Mg₂CdSe₃ in #36 was studied in r2SCAN+U, scaled to measurement, where its photoluminescence (PL) emission energy of divalent manganese from r2SCAN with a Hubbard U correction equals 2.35 eV. Ca₂Pb₂Mg₂WTeO₁₂ in #1 was studied in r2SCAN+U, scaled to measurement, where its photoluminescence (PL) emission energy of divalent manganese from r2SCAN with a Hubbard U correction equals 2.00 eV. Within r2SCAN+U, scaled to measurement, double perovskite La₂ZnPtO₆ is found to have a photoluminescence (PL) emission energy of divalent manganese from r2SCAN with a Hubbard U correction of 1.66 eV. ZnC₂S₂O₆F₆ in #148 was studied in r2SCAN+U, scaled to measurement, where its photoluminescence (PL) emission energy of divalent manganese from r2SCAN with a Hubbard U correction equals 1.97 eV.